Computed values

At the r2SCAN+U level, Co3 O16 P4 Sb1 (space group No. 6) shows a modulus of rigidity of 46.7 GPa, a Young's modulus E of 110 GPa, a Poisson's ratio (μ) of 0.18, a density of 4.09 g/cc, a modulus of hydrostatic compression of 56.7 GPa and an elastic anisotropy index Aᵁ of 0.35.

According to r2SCAN+U, F10 Fe3 Li5 O2 (space group No. 1) has an energy above the convex hull of 76 meV atom⁻¹ and a density of 3.45 g/cc.

At the PET-OMat-S (machine-learned potential) level, Hf3 Se1 Te2 (space group No. 155) shows a wavenumber of the lowest-lying optical phonon at the Brillouin zone centre (negative if imaginary) of 89.39 cm^-1.

At the r²SCAN level, the barium chromium manganese phosphide Ba2CrMn3P4 (space group No. 132) (remark: the magnetic order is undecided) shows a site magnetic moment (max.) of 3.67 Bohr magnetons, a saturation magnetization of 0.00 T and an unsigned degree of spin polarisation at E_F of 0.00 %.

At the r2SCAN+SOC level, conduction electrons in B2 O5 Sn2 (space group No. 1) shows a S (600 K, doping 1e+18 cm⁻³) of -638 μV K⁻¹, a S (600 K, doping 1e+19 cm⁻³) of -440 μV K⁻¹, a S (600 K, doping 1e+20 cm⁻³) of -248 μV K⁻¹ and a S (600 K, doping 1e+21 cm⁻³) of -86 μV K⁻¹.

At the PBEsol+DMFT level, a neutral vacancy on the iron sublattice (V_Fe) in barium iron cobalt phosphide BaFeCoP2 (space group No. 119) (25-atom cell) shows a maximum PM-phase persistent d-shell moment of 0.187 Bohr magnetons and a maximum instantaneous local moment of a d shell of 1.721 Bohr magnetons.

At the r²SCAN level, Mg4Pd (space group I41/a) shows a mean Mg Bader volume of 10.8 Å3 and a mean Pd Bader volume of 50.0 Å3.

According to LAK, the cobalt palladium silicide CoPdSi2 (space group No. 4) has a computed band gap of 0.00 eV.

At the MS0 level, HfPtNi4 (space group F-43m) (+3.38% shear strain between [001] and [110]) shows a DOS within ~0.2 eV of E_F of 0.819 states/eV per atom.

At the r²SCAN level, Gd2 Mn3 S12 Sb4 (space group No. 2) shows a DOS-weighted average of E − E_VBM over occupied Sb 5s states of -8.47 eV, a Sb 5p orbital occupancy per atom of 2.3, a S 3p orbital occupancy per atom of 4.8 and a DOS-weighted average of E − E_VBM over occupied S 3p states of -3.12 eV.

At the r2SCAN+SOC level, conduction electrons in strontium calcium titanium oxide SrCa3Ti4O12 (space group No. 6) shows a S (900 K, doping 1e+18 cm⁻³) of -773 μV K⁻¹, a S (900 K, doping 1e+19 cm⁻³) of -575 μV K⁻¹, a S (900 K, doping 1e+20 cm⁻³) of -378 μV K⁻¹ and a S (900 K, doping 1e+21 cm⁻³) of -189 μV K⁻¹.

According to r²SCAN, the V-W-Mo compound V4W5Mo4 (space group No. 12) has a L* value of 80, a CIELAB red-green coordinate a* of 2, a b* coordinate in CIELAB colour space of 0.00 and a C* (CIELAB color) of 2.